{"compound": "Al2O3", "space_group": "Pna21", "system": "O vacancy, site 4a at 0.02 0.17 0.14", "method": "HSE", "transition level above valence band (+2/+1) [eV]": 3.08, "transition level below conduction band (+2/+1) [eV]": 3.92, "transition level above valence band (+1/0) [eV]": 3.27, "transition level below conduction band (+1/0) [eV]": 3.73, "transition level above valence band (0/-1) [eV]": 6.55, "transition level below conduction band (0/-1) [eV]": 0.45}
{"compound": "ordered Mg0.125Zn0.875Se", "space_group": "F-43m", "system": "evaluated at temperature T = 300 K", "method": "r²SCAN", "median free path (heat carriers) [nm]": 130, "median speed (heat carriers) [km/s]": 2.0, "median lifetime (heat carriers) [ps]": 52}